DFT results

## B3P2N (space group Cmcm)
rVV10 results
remark: doubtful: the cell and its end members may not have kept one structure
energy relative to the composition-weighted average of BN and BP in their P63/mmc forms: 139.9 meV/atom